DFT results

| crystal | symmetry | case | method | remark | result |
|---|---|---|---|---|---|
| orthorhombic Sc2SeS2 | Immm | - | r²SCAN+rVV10 | - | energy relative to competing phases 16 meV per atom |
| cubic Pd (palladium) | Fm-3m | (001)-plane biaxial strain: +2.25% | PET-MAD-S 1.6 (machine-learned potential) | - | strain energy 3.683 meV per atom; mean in-plane stress σ_∥ (positive = tensile) 1.887 GPa |
| CaTh2CN2 | P-3m1 | - | r2SCAN | - | volume per atom 18 Å3/atom |
| CePdGe2 | Cmcm | - | r2SCAN | - | elastic shear modulus 39.7 GPa; modulus of elasticity in tension 104 GPa |
| rhombohedral In2CTe(11-20) surface | R3m | 3.9 Å slab | PBEsol | - | surface electron affinity χ 3.9 eV |
| monoclinic Tl3Cu3Ta2S8 | C2 | - | r2SCAN | - | volume per atom 25 Å3/atom |
| rhombohedral KPF6 (potassium hexafluorophosphate) | R-3 | - | r2SCAN | - | elastic shear modulus 11 GPa; modulus of elasticity in tension 29 GPa |
| orthorhombic Ge2CO6 | C222 | - | PBEsol | doubtful | directionally averaged hole effective mass (harmonic mean) 3.323 mₑ |